Ca4IrO6 [R-3c]
functional: PBEsol+U
remark: without LO-TO splitting
maximum zone-center phonon frequency (no LO-TO splitting): 639 1/cm

RhAg2Ga [P4/mmm]
functional: DFT (PBEsol)
remark: without LO-TO splitting
maximum zone-center phonon frequency (no LO-TO splitting): 221 1/cm

orthorhombic PdPt5Ag2 [Immm]
functional: PET-OMat-S (machine-learned potential)
remark: without LO-TO splitting
maximum zone-center phonon frequency (no LO-TO splitting): 208 1/cm

rhombohedral Au3VS3Se [R3m]
functional: LDA+U
remark: without LO-TO splitting
maximum zone-center phonon frequency (no LO-TO splitting): 374 1/cm